Simulation summary

r2SCAN gives CsKNp<sub>2</sub>O<sub>7</sub> [P4/mmm] a unit cell volume of 192.6 Å³ and a number of atoms in the cell of 11.

r²SCAN+rVV10 predicts that Ba<sub>2</sub>AsAt [R-3m] has a unit cell volume (hexagonal axes) of 509.8 Å³ and a number of atoms in the cell of 12.

r2SCAN predicts that CaB2O4 [C2] has a conventional cell volume (28 atoms) of 251.4 Å³ and a volume per atom of 8.980 Å³.

rVV10 predicts that Sn<sub>2</sub>S<sub>3</sub>Te [Pmn2<sub>1</sub>] has a unit-cell volume of 319.4 Å³ and a number of formula units Z of 2.

r²SCAN+U gives Ni2Co(PO4)2 [P21/c] a cell volume V of 281.1 Å³ and a number of atoms in the cell of 26.

r2SCAN predicts that Mg4Sn3S7 [Imm2] has a unit cell volume of 587.6 Å³ and a number of formula units Z of 2.

HSEsol+SOC gives MgCu2GeSe3Te [Cm] a cell volume V (Z = 2) of 375.3 Å³.

PET-OMat-S (machine-learned potential) gives Al5Sb3As2 [I-4m2] a conventional cell volume of 548.6 Å³, a number of formula units Z of 2 and a volume per atom of 27.43 Å³.

r²SCAN+rVV10 predicts that ZrIr<sub>3</sub>Ge<sub>2</sub>Si<sub>2</sub> [Pm] has a cell volume (8 atoms) of 133.6 Å³.

r2SCAN predicts that Pd<sub>8</sub>Au<sub>3</sub> [C2/m] has a conventional cell volume of 343.9 Å³ and a number of atoms in the cell of 22.

r²SCAN+rVV10 predicts that LiMoRuIn [F-43m] has a unit cell volume (16 atoms) of 238.7 Å³.

PET-OMat-S (machine-learned potential) predicts that PtFe<sub>2</sub>Ni<sub>5</sub> [Cmmm] has a unit-cell volume (Z = 2) of 187.8 Å³ and a volume per atom of 11.74 Å³.